Computed values

Within SCAN, cubic lithium iodide [Pm-3m] is found to have a volume of the unit cell of 58.58 Å³ and a number of atoms in the cell of 2. Within HSE06, rhombohedral magnesium silicon nitride [R-3m] is found to have a unit cell volume (hexagonal axes) of 157.9 Å³ and a number of formula units Z of 3. monoclinic K3Cu4Se4 [C2/m] was studied in r²SCAN, where its unit cell volume equals 517.9 Å³, its number of atoms in the cell equals 22 and its volume per atom equals 23.54 Å³. ScAlCO [P63mc] was studied in r2SCAN+rVV10, where its cell volume V equals 92.32 Å³, its number of atoms in the cell equals 8 and its volume per atom equals 11.54 Å³.